First-principles data

* tetragonal Sr2Nb5O9 (001) contact on hexagonal SrAs (10-10): r²SCAN+rVV10 with HSE06 band edges (remark: this method failed a lab check: a barrier's change between two metals on one substrate) electron barrier -0.02 eV, hole barrier 0.59 eV
* Cmcm CrB(010) on Fm-3m GeTe(100): r²SCAN+rVV10 with HSE06 band edges (remark: this method failed a lab check: a barrier's change between two metals on one substrate) electron barrier 0.252 eV, hole barrier 0.0296 eV
* cubic VIr3 (100) contact on cubic SrO (100): r²SCAN+rVV10 with HSE06 band edges (remark: this method failed a lab check: a barrier's change between two metals on one substrate) electron barrier 0.60 eV, hole barrier 4.17 eV
* 4H-SiC channel with an amorphous Ca0.9Si0.1O1.1 dielectric: r²SCAN with hybrid band edges (remark: a learned potential made the glass; this method failed a lab check: barrier for electrons) electron barrier -0.571 eV
* Bi (0001) on a ScN (001) substrate: r²SCAN+rVV10 with HSE06 band edges electron barrier 0.34 eV
* AlN (000-1)/TaCr2 interface: r²SCAN with HSE06 band edges (remark: this method failed its lab check) electron barrier 1.94 eV, hole barrier 3.67 eV
* tetragonal NbAs (101) contact on tetragonal LuPO4 (100): r²SCAN+rVV10 with HSE06 band edges (remark: this method failed a lab check: a barrier's change between two metals on one substrate) electron barrier 3.51 eV, hole barrier 4.78 eV
* P4/mmm PdHg(110) on Pnma GeS(100): r²SCAN+rVV10 with HSE06 band edges (remark: this method failed a lab check: a barrier's change between two metals on one substrate) electron barrier 0.78 eV, hole barrier 0.91 eV
* Cr3Ga on AlN(0001): r²SCAN with HSE06 band edges (remark: this method failed its lab check) electron barrier 2.33 eV, hole barrier 3.28 eV
* TiSi on Si(111): r²SCAN with HSE06 band edges (remark: this method failed its lab check) electron barrier 0.44 eV, hole barrier 0.68 eV
* Si (001)/Er3Si5 interface, with Ge segregated at the interface: r²SCAN with HSE06 band edges (remark: this method failed its lab check; 4f levels left out) electron barrier 0.18 eV, hole barrier 0.93 eV
* GaN (10-10)/ZrNi2Si2 interface: r²SCAN with HSE06 band edges (remark: this method failed its lab check) electron barrier 0.71 eV, hole barrier 2.44 eV
* RhSi on GaP(001): r²SCAN with HSE06 band edges (remark: this method failed a lab check: a barrier's change between two contacts on one III–V crystal; this method failed a lab check: a barrier's change between two nitrides or other such compounds on Si or Ge) electron barrier 1.32 eV, hole barrier 0.92 eV
* Cd2SeTe (001)/Mo2C interface: r²SCAN with HSE06 band edges (remark: this method failed a lab check: a barrier's change between two contacts on one III–V crystal; this method failed a lab check: a barrier's change between two nitrides or other such compounds on Si or Ge) electron barrier 0.26 eV, hole barrier 0.84 eV
* ZnO (000-1)/TiNi3 interface: r²SCAN with HSE06 band edges (remark: this method failed its lab check) electron barrier 0.15 eV, hole barrier 2.35 eV
* 4H-SiC channel with an amorphous Nb0.8Ta0.2O2.5 dielectric: r²SCAN with hybrid band edges (remark: a learned potential made the glass; this method failed a lab check: barrier for electrons) electron barrier -0.155 eV
* amorphous Ta0.8Ba0.2O2.2 on 4H-SiC: r²SCAN with hybrid band edges (remark: a learned potential made the glass; this method failed a lab check: barrier for electrons) electron barrier 0.326 eV
* ZnS (110)/Na interface: r²SCAN with HSE06 band edges (remark: this method failed a lab check: a barrier's change between two contacts on one III–V crystal; this method failed a lab check: a barrier's change between two nitrides or other such compounds on Si or Ge) electron barrier 0.39 eV, hole barrier 2.97 eV
* 1L-MoS2 channel with an amorphous Be0.5Si0.5O1.09N0.27 dielectric: r²SCAN with hybrid band edges (remark: a learned potential made the glass; this method failed its lab check) electron barrier 2.766 eV
* InSb channel with an amorphous Al0.8Si0.2O1.6 dielectric: r²SCAN with hybrid band edges (remark: a learned potential made the glass; this method failed its lab check) electron barrier 3.478 eV, hole barrier 4.039 eV
* 1L-MoTe2 in contact with PtTe2: r²SCAN+rVV10 with HSE06 band edges (remark: this method failed a lab check: a barrier's change between two contacts, against spectra) electron barrier 0.577 eV, hole barrier 0.799 eV
* hexagonal Ho (10-11) contact on cubic BAs (110): r²SCAN+rVV10 with HSE06 band edges (remark: this method failed a lab check: a barrier's change between two metals on one substrate; 4f levels left out) electron barrier 1.31 eV, hole barrier 0.44 eV
* Si (001)/HfSi2 interface, with Ge segregated at the interface: r²SCAN with HSE06 band edges (remark: this method failed its lab check) electron barrier 0.30 eV, hole barrier 0.82 eV
* cubic LuMg (100) contact on hexagonal Si3N4 (10-10): r²SCAN+rVV10 with HSE06 band edges (remark: this method failed a lab check: a barrier's change between two metals on one substrate) electron barrier 2.83 eV, hole barrier 2.96 eV